DFT results

B₈Hf₃O₂₄SiSr₄ in R3̄ was studied in r2SCAN+rVV10, where its total magnetic moment equals 0.00 μB/formula unit.
Within HSEsol, WN2 in P6422 is found to have a magnetic moment per formula unit of 0.00 μB.
Within r2SCAN, Au₄Si in I4̄2m is found to have a magnetic moment per formula unit of 0.00 μB.
Within r2SCAN, NdOSbZn in P4/nmm (remark: 4f moments left out) is found to have a total magnetic moment of 0.00 μB/formula unit.
Within r2SCAN+U, CrF₅Ti in C2/m is found to have a total spin moment of 0.00 μB per formula unit.
Within WC, CrRuTi₂ in Fm3̄m (remark: another spin order may be lower) is found to have a net moment of 1.53 μB/formula unit.
CdCl₄Zn in P2/m was studied in HSE06+D3, where its magnetic moment equals 0.00 μB per formula unit.
PSr in P6̄2m was studied in r2SCAN, where its total magnetic moment per formula unit equals 0.00 μB.
Within PBE, LiTe₂Tl in I4̄2d is found to have a total magnetic moment of 0.00 μB per formula unit.
AlCoCu₂Pt₂ in Fmm2 was studied in r2SCAN (remark: doubtful: the cells may be in different spin or electronic states, so their differences needn't come from the stated change; another spin order may be lower), where its magnetic moment equals 1.78 μB per formula unit.
Within AM05, MnPt in P4/mmm is found to have a magnetic moment per formula unit of 0.00 μB.
Within PBEsol, Ba2MnSe4 in I4/mmm (remark: not the ground state; doubtful: it relaxed to a cell whose proportions differ from the given one's by over 8%) is found to have a total magnetic moment of 0.00 μB per formula unit.
MoO₄V₂ in Cc was studied in r2SCAN+U (remark: the magnetic order is undecided), where its net moment per formula unit equals 0.00 μB.
Within r2SCAN, YPd4Si2 in P42/mnm is found to have a total spin moment per formula unit of 0.00 μB.
glaserite-type Cr₂K₃NaO₈ was studied in PBE, where its total spin moment equals 0.00 μB/formula unit.
CaLi₂O₄Ti in I4̄2m was studied in r2SCAN, where its net moment m per formula unit equals 0.00 μ_B.